## BaV10O17 (C2/c)
r2SCAN+U results
stabilization energy of the best altermagnetic state over the best non-altermagnetic state: -32.4 meV per magnetic atom